DFT results

Formula & Symmetry & Theory & Remark & Result \\
\hline
Zn6HgS6Se & R3m & r2SCAN+rVV10 & - & conventional cell volume (hexagonal axes, Z = 3) 864.4 Å³ \\
Al$_{4}$RhNi & I422, tetragonal & HSE12s & - & conventional cell volume 177.2 Å³; number of formula units Z 2; volume per atom 14.77 Å³ \\
Cd5ZnSe6 & P31m & PBEsol & - & conventional cell volume (Z = 1) 326.1 Å³; volume per atom 27.17 Å³ \\
HgNi$_{2}$As$_{2}$O$_{8}$ & Fddd, orthorhombic & PBE+U & - & conventional cell volume 1390 Å³; number of atoms in the cell 104 \\
La2CuSbS5 & Ima2 & PBE & - & conventional cell volume 781.2 Å³; number of formula units Z 4; volume per atom 21.70 Å³ \\
Co3PtN & Pm-3m & PET-OMat-S (machine-learned potential) & - & conventional cell volume 54.91 Å³; number of atoms in the cell 5 \\
Mo$_{3}$WGe$_{8}$ & Immm, orthorhombic & PBEsol & - & conventional cell volume 356.5 Å³; number of formula units Z 2 \\
CsRbMn$_{2}$Br$_{6}$ & P$\bar{6}$m2, hexagonal & WC & not the ground state & conventional cell volume (10 atoms) 307.5 Å³; volume per atom 30.75 Å³ \\
Mn6Pt5Cu & Pmmm & PBE & - & conventional cell volume 177.9 Å³; number of atoms in the cell 12; volume per atom 14.83 Å³ \\
NaSCN & Pnma, orthorhombic & r2SCAN & - & conventional cell volume (Z = 4) 301.0 Å³ \\
Nb3AgHg & Fmm2 & r2SCAN+SOC & - & conventional cell volume (Z = 4) 365.1 Å³; volume per atom 18.25 Å³ \\
Ru$_{4}$Ni$_{3}$PdP$_{4}$ & P$\bar{4}$3m, cubic & r2SCAN & - & conventional cell volume (12 atoms) 157.9 Å³ \\
Y$_{2}$CuSn$_{3}$ & Fmmm, orthorhombic & r2SCAN & - & conventional cell volume 1176 Å³; number of atoms in the cell 48; volume per atom 24.49 Å³ \\
Cd$_{3}$Ga$_{2}$Si$_{2}$As$_{2}$P$_{2}$S$_{4}$ & P2, monoclinic & r2SCAN & - & conventional cell volume 340.9 Å³; number of formula units Z 1; volume per atom 22.73 Å³ \\
RbLiSiF6 & P312 & PBEsol & - & conventional cell volume (9 atoms) 132.4 Å³ \\
B1 ScN & - & LDA & - & conventional cell volume (8 atoms) 86.84 Å³; volume per atom 10.86 Å³ \\
FeCoB$_{2}$ & Pmc2$_{1}$, orthorhombic & r2SCAN & - & conventional cell volume (8 atoms) 62.32 Å³ \\
MgZnCdO$_{3}$ & P1, triclinic & PBEsol & - & conventional cell volume 157.0 Å³; number of formula units Z 2; volume per atom 13.08 Å³ \\
RbAsCl$_{4}$ & P2$_{1}$/c, monoclinic & r2SCAN+rVV10 & - & conventional cell volume 733.7 Å³; number of atoms in the cell 24 \\
Pb$_{4}$ZnS$_{2}$Se$_{3}$ & R$\bar{3}$m, rhombohedral & r2SCAN+SOC & - & conventional cell volume (hexagonal axes) 776.9 Å³; number of formula units Z 3 \\
Ca$_{6}$RhPd & C2/m, monoclinic & r2SCAN+rVV10 & - & conventional cell volume (16 atoms) 539.4 Å³ \\
Al$_{4}$SiTe$_{4}$ & I$\bar{4}$, tetragonal & PBE & - & conventional cell volume (18 atoms) 541.6 Å³ \\
CdCl$_{2}$ & R$\bar{3}$m, rhombohedral & revPBE+D3(BJ) & - & conventional cell volume (hexagonal axes) 220.7 Å³; number of formula units Z 3 \\
cubic K2SnBr6 & Fm-3m & PBE & - & conventional cell volume 1280 Å³; number of formula units Z 4 \\